Simulation summary

## MnVAsSb (space group P3m1, no. 156)
PET-OMat-S (machine-learned potential) results
cell volume V: 72.40 Å³
number of formula units Z: 1

## NbWTa2Te8 (space group Pmm2)
rev-vdW-DF2 results
unit cell volume (Z = 1): 316.8 Å³
volume per atom: 26.40 Å³

## ZnSnF6 (space group R-3, no. 148)
PET-OMat-S (machine-learned potential) results
volume of the unit cell (hexagonal axes): 349.9 Å³
number of formula units Z: 3

## CuNbS3 (space group R3c)
MACE-MPA-0+D3(BJ) (machine-learned potential) results
conventional cell volume (hexagonal axes, 30 atoms): 533.5 Å³
volume per atom: 17.78 Å³

## Ca3MoO6 (space group C2/m, no. 12)
PBEsol results
volume of the unit cell (Z = 2): 258.0 Å³
volume per atom: 12.90 Å³

## Ba4AsPI2 (space group P2/m, no. 10)
r²SCAN+rVV10 results
unit-cell volume (Z = 1): 324.6 Å³
volume per atom: 40.57 Å³

## Ga2VO4 (space group Imma, no. 74)
r²SCAN results
cell volume V (Z = 4): 291.5 Å³

## W2Ru2Cu3Ni (space group Fmmm, no. 69)
GAM results
volume of the conventional unit cell: 427.1 Å³
number of atoms in the cell: 32
volume per atom: 13.35 Å³

## Ga2AlPAs2 (space group Imm2, no. 44)
GFN1-xTB (tight binding) results
cell volume: 272.9 Å³
number of formula units Z: 2

## Cu5S4 (space group P3m1, no. 156)
r²SCAN+rVV10 results
volume of the conventional unit cell (9 atoms): 145.4 Å³
volume per atom: 16.16 Å³

## B2 CoAl
PBEsol results
cell volume: 22.47 Å³
number of atoms in the cell: 2
volume per atom: 11.23 Å³

## TiSnPtS6 (space group R3)
rVV10 results
cell volume (hexagonal axes): 576.8 Å³
number of formula units Z: 3
volume per atom: 21.36 Å³

## KPaTe2Cl (space group P21/m, no. 11)
r²SCAN+rVV10 results
unit-cell volume: 371.6 Å³
number of formula units Z: 2
volume per atom: 37.16 Å³

## chalcopyrite AgGaSe2 (space group I-42d, no. 122)
BEEF-vdW results
volume of the unit cell (16 atoms): 424.5 Å³

## PbSi3C2Ge2 (space group Pm)
SevenNet-0 (machine-learned potential) results
unit-cell volume: 273.3 Å³
number of formula units Z: 2

## SbSiI6Cl (space group P-3, no. 147)
r²SCAN+rVV10 results
conventional cell volume (Z = 2): 756.7 Å³
volume per atom: 42.04 Å³

## Ta15C16 (space group Im-3m, no. 229)
r²SCAN results
unit cell volume (62 atoms): 704.3 Å³

## perovskite SrGeO3
BEEF-vdW results
unit cell volume (5 atoms): 57.81 Å³
volume per atom: 11.56 Å³

## Hf2ZrS6 (space group P-31m)
PBE results
unit-cell volume (Z = 1): 238.1 Å³

## MgCa2S3 (space group Immm, no. 71)
LDA results
volume of the conventional unit cell: 245.5 Å³
number of formula units Z: 2
volume per atom: 20.46 Å³

## MgHf (space group R-3m, no. 166)
PET-OMat-S (machine-learned potential) results
conventional cell volume (hexagonal axes): 132.5 Å³
number of formula units Z: 3

## TiAgAl2 (space group P4mm, no. 99)
r²SCAN results
unit cell volume: 65.03 Å³
number of formula units Z: 1

## ZnPtS2 (space group P42/mmc)
r²SCAN results
conventional cell volume: 153.4 Å³
number of formula units Z: 2

## NbS2 (space group P-6m2)
optB86b-vdW results
unit-cell volume (3 atoms): 62.37 Å³
volume per atom: 20.79 Å³

## SrAuO2 (space group P4/mmm, no. 123)
PBEsol results
cell volume (4 atoms): 59.40 Å³

## Co3NiCu (space group Imm2)
PET-OMat-S (machine-learned potential) results
volume of the unit cell: 110.2 Å³
number of atoms in the cell: 10
volume per atom: 11.02 Å³

## RuNiGe2 (space group Pmn21, no. 31)
CHGNet 0.3.0 (machine-learned potential) results
unit cell volume: 115.8 Å³
number of atoms in the cell: 8

## InAl5P6 (space group C222)
LDA results
volume of the conventional unit cell (24 atoms): 500.1 Å³
volume per atom: 20.84 Å³

## NaInCl4 (space group Pbcn, no. 60)
r²SCAN+rVV10 results
volume of the conventional unit cell: 606.2 Å³
number of formula units Z: 4

## LaTaO4 (space group Cmc21)
r²SCAN results
unit-cell volume: 328.3 Å³
number of formula units Z: 4
volume per atom: 13.68 Å³

## Y7Ru2Te2 (space group Imm2, no. 44)
r²SCAN results
unit-cell volume: 593.1 Å³
number of formula units Z: 2

## DyFe2CoGa2 (space group P6/mmm, no. 191)
PBE results
cell volume (Z = 3): 276.7 Å³
volume per atom: 15.37 Å³